r2SCAN+rVV10 gives La3GeS6 [No. 36] a density of 4.29 g/cm³.